Simulation summary

* Mg2FeIrO6 in R3: r²SCAN+U plasma energy 0.27 eV, Fermi velocity vF (rms) 0.81 ×10⁵ m/s, ρ0λ product 588 ×10⁻¹⁶ Ω m², ħω_p,min 0.26 eV, maximum plasma energy ħω_p 0.27 eV, resistivity × MFP along the best axis 584 ×10⁻¹⁶ Ω m²
* MgVI3Br in C2/m: HLE17 net magnetic moment μ 0.5 Bohr magnetons per atom
* Rb4ZnCdPbSn in Cm: r2SCAN meta-GGA E_f -0.2 eV per atom
* BaSnVF6 in P1: r²SCAN+U VB1–VB2 splitting in the spin channel of the VBM 0.03 eV, energy distance to the opposite-spin VBM 2.69 eV